Simulation summary

L12 Fe$_{3}$Ga (Pm-3m), double counting: fixed, bands: pbesol, kelvin: 600 by PBEsol+DMFT at 600 K with a fixed double counting, paramagnetic → paramagnetic DMFT band gap 0.0 eV, largest screened local moment along one axis from paramagnetic DMFT 1.74 μ_B, maximum instantaneous local moment along a single axis (DMFT) 2.31 μ_B
Ti$_{4}$Fe$_{3}$Zn$_{5}$ (P-6m2), j: 0.57, double counting: fixed, bands: r2scan, kelvin: 600 by r2SCAN+DMFT at 600 K with J = 0.57 eV and a fixed double counting, paramagnetic → paramagnetic DMFT band gap 0.0 eV, largest screened local moment along one axis from paramagnetic DMFT 0.64 μ_B, maximum instantaneous local moment along a single axis (DMFT) 1.78 μ_B
NdFe2Al (#51) by r2SCAN+DMFT at 600 K with a fixed double counting, paramagnetic (remark: 4f levels left out; 4f moments left out) → paramagnetic DMFT band gap 0.0 eV, maximum instantaneous local moment along a single axis (DMFT) 2.23 μ_B, largest screened local moment along one axis from paramagnetic DMFT 1.56 μ_B
AlRu2O6 (P42/mnm), double counting: following, bands: r2scan, kelvin: 600 by r2SCAN+DMFT at 600 K, paramagnetic → paramagnetic DMFT band gap 0.0 eV, maximum instantaneous local moment along a single axis (DMFT) 1.89 μ_B
Ti$_{7}$Mn$_{8}$Al (Pm-3m), double counting: fixed, bands: r2scan, kelvin: 600 by r2SCAN+DMFT at 600 K with a fixed double counting, paramagnetic → paramagnetic DMFT band gap 0.0 eV, largest screened local moment along one axis from paramagnetic DMFT 0.69 μ_B, maximum instantaneous local moment along a single axis (DMFT) 2.01 μ_B
SmCrCoSi$_{2}$ (P4/nmm), double counting: fixed, bands: r2scan, kelvin: 600 by r2SCAN+DMFT at 600 K with a fixed double counting, paramagnetic (remark: 4f levels left out; 4f moments left out) → paramagnetic DMFT band gap 0.0 eV, long-time local moment from DMFT 1.15 μ_B
Ti3GeN (Cmcm) by PBEsol+DMFT at 600 K with a fixed double counting, paramagnetic → paramagnetic DMFT band gap 0.0 eV, DFT+DMFT mass enhancement factor 1.18, Sommerfeld parameter γ per f.u. in dynamical mean-field theory (DMFT) 7.2 mJ/(mol K²), maximum instantaneous local moment along a single axis (DMFT) 1.59 μ_B, largest screened local moment along one axis from paramagnetic DMFT 0.11 μ_B
Ti$_{3}$CrCo$_{4}$Si$_{4}$ (Pm), double counting: fixed, bands: pbesol, kelvin: 600 by PBEsol+DMFT at 600 K with a fixed double counting, paramagnetic → paramagnetic DMFT band gap 0.0 eV, DFT+DMFT mass enhancement factor 1.97, Sommerfeld parameter γ per f.u. in dynamical mean-field theory (DMFT) 55.4 mJ/(mol K²), long-time local moment from DMFT 1.79 μ_B, instantaneous on-site magnetic moment m$_{inst}$ (DMFT) 2.65 μ_B
Nb$_{2}$Mn$_{2}$Fe$_{2}$Si$_{5}$ (Ibam), double counting: fixed, kelvin: 600 by PBEsol+DMFT at 600 K with a fixed double counting, paramagnetic → paramagnetic DMFT band gap 0.0 eV, DFT+DMFT mass enhancement factor 1.80, Sommerfeld parameter γ per f.u. in dynamical mean-field theory (DMFT) 55.1 mJ/(mol K²), largest screened local moment along one axis from paramagnetic DMFT 0.80 μ_B, maximum instantaneous local moment along a single axis (DMFT) 2.12 μ_B
MnPdGe (P-62m), double counting: following, bands: r2scan, kelvin: 600 by r2SCAN+DMFT at 600 K, paramagnetic → paramagnetic DMFT band gap 0.0 eV, largest screened local moment along one axis from paramagnetic DMFT 3.96 μ_B, maximum instantaneous local moment along a single axis (DMFT) 4.09 μ_B
Ti$_{5}$Mn$_{4}$In (P4/mmm), double counting: fixed, kelvin: 600 by r2SCAN+DMFT at 600 K with a fixed double counting, paramagnetic → paramagnetic DMFT band gap 0.0 eV, DFT+DMFT mass enhancement factor 1.40
Co$_{3}$Mo$_{8}$N$_{12}$ (P-31m), j: 1.25, double counting: fixed, bands: r2scan, kelvin: 600 by r2SCAN+DMFT at 600 K with J = 1.25 eV and a fixed double counting, paramagnetic → paramagnetic DMFT band gap 0.0 eV, largest screened local moment along one axis from paramagnetic DMFT 1.76 μ_B, maximum instantaneous local moment along a single axis (DMFT) 2.04 μ_B